Calculations on As1 In2 Sb1 (P-4m2) with PBEsol yield a unit cell volume of 125.5 Å³ and a number of formula units Z of 1.